| compound | symmetry | theory | colour CIELAB (L*) | colour CIELAB (a*) | colour CIELAB (b*) | colour CIELAB (C*) |
|---|---|---|---|---|---|---|
| rhombohedral Sc3Hg4Cd | R-3m | r²SCAN | 78 | 0.00 | 4 | 4 |